Simulation summary

* RbHS3 (P21): r2SCAN+rVV10 calculated least direct gap slope with log volume 0.65 eV, hydrostatic bulk modulus 15.8 GPa